DFT (r2SCAN) run on TbNiZn (P-62m) finished: nearest-neighbour Ni–Zn distance = 2.51 Å, nearest-neighbour Tb–Ni distance = 2.82 Å
r²SCAN+rVV10 run on Ba2MgPt3Sb4 (P-4m2) finished: nearest-neighbour Pt–Sb distance = 2.69 Å, nearest-neighbour Mg–Sb distance = 2.82 Å, nearest-neighbour Ba–Sb distance = 3.58 Å
DFT (r2SCAN) run on Ca2Pt3CuSb4 (P-4m2) finished: nearest-neighbour Pt–Sb distance = 2.60 Å, nearest-neighbour Cu–Sb distance = 2.67 Å, nearest-neighbour Ca–Sb distance = 3.39 Å
DFT (r2SCAN) run on NdNi4Cd (F-43m) finished: Ni–Ni nearest-neighbor distance = 2.46 Å, nearest-neighbour Ni–Cd distance = 2.92 Å, nearest-neighbour Nd–Ni distance = 2.93 Å
DFT (r2SCAN) run on KH3PO3F (P2_1/c) finished: nearest-neighbour H–O distance = 1.01 Å, nearest-neighbour H–F distance = 1.03 Å, nearest-neighbour H–P distance = 1.40 Å, nearest-neighbour P–O distance = 1.51 Å, nearest-neighbour K–F distance = 2.63 Å
r²SCAN+U+rVV10 run on Fr2WBr6 (Fm-3m) finished: nearest-neighbour W–Br distance = 2.56 Å, nearest-neighbour Fr–Br distance = 3.82 Å
DFT (r2SCAN) run on layered perovskite La2Ag2Ti3O10 finished: nearest-neighbour Ti–O distance = 1.75 Å, nearest-neighbour Ag–O distance = 2.27 Å, nearest-neighbour La–O distance = 2.54 Å
DFT (r2SCAN) run on Pt3Te2 (C2/c) finished: nearest-neighbour Pt–Te distance = 2.63 Å